First-principles data

SrDy2O4 (Fd-3m) was studied in DFT (r2SCAN), where its maximum directional lattice thermal conductivity at 600 K from the Boltzmann transport equation with r2SCAN equals 6.08 W/(m·K).